1. tetragonal Ru₄Co₅ (I4/mmm), on the lattice of Co5Pt4: r2SCAN meta-GGA reflectance at 589 nm 66.59 %, 589 nm refractive index 3.342, extinction coefficient at 589 nm 4.600, 193 nm refractive index 0.851, extinction coefficient at 193 nm 2.038
2. beta-PbO₂ (P4₂/mnm), +3% biaxial strain in the (001) plane, other dimensions held: r2SCAN meta-GGA reflectance at 589 nm 20.82 %, 589 nm refractive index 2.453, extinction coefficient at 589 nm 0.685, 193 nm refractive index 1.725, extinction coefficient at 193 nm 0.778; vs expt.: unstrained PbO2 (plattnerite, P42/mnm): refractive index = 2.229 (at 589 nm, single value)
3. orthorhombic TiZr₂HfN₂ (Amm2): SCAN reflectance at 589 nm 47.35 %, 589 nm refractive index 3.164, extinction coefficient at 589 nm 2.589, 193 nm refractive index 1.990, extinction coefficient at 193 nm 1.933
4. trigonal MoSiO₂ (P3m1): rev-vdW-DF2 reflectance at 589 nm 74.47 %, 589 nm refractive index 1.212, extinction coefficient at 589 nm 3.754, 193 nm refractive index 2.054, extinction coefficient at 193 nm 1.595
5. PdSn (Pnma): MN15-L reflectance at 589 nm 60.34 %, 589 nm refractive index 3.338, extinction coefficient at 589 nm 3.854, 193 nm refractive index 1.217, extinction coefficient at 193 nm 1.915
6. orthorhombic Al₃Ga₃N₅P (Pmm2): DFT (PBEsol) reflectance at 589 nm 18.99 %, 589 nm refractive index 2.540, extinction coefficient at 589 nm 0.103, 193 nm refractive index 2.481, extinction coefficient at 193 nm 1.957
7. cubic VCsBr₆ (F4̄3m): HSE06 hybrid DFT (remark: doubtful: two programs disagree under PBEsol) reflectance at 589 nm 28.93 %, 589 nm refractive index 2.576, extinction coefficient at 589 nm 1.308
8. tetragonal CoHfC₂ (P4/nmm): r2SCAN meta-GGA reflectance at 589 nm 45.98 %, 589 nm refractive index 3.396, 193 nm refractive index 1.952
9. tetragonal USb₂ (P4/nmm), +1.5% uniaxial strain along [100]: r2SCAN meta-GGA (remark: doubtful: the cells may be in different spin or electronic states, so their differences needn't come from the stated change) reflectance at 589 nm 51.91 %, 589 nm refractive index 3.289, extinction coefficient at 589 nm 2.994, 193 nm refractive index 1.618, extinction coefficient at 193 nm 2.709
10. pyrite-type PdSe₂, at 4 GPa: r2SCAN meta-GGA reflectance at 589 nm 39.71 %, 589 nm refractive index 2.427, extinction coefficient at 589 nm 2.088, 193 nm refractive index 1.736, extinction coefficient at 193 nm 1.283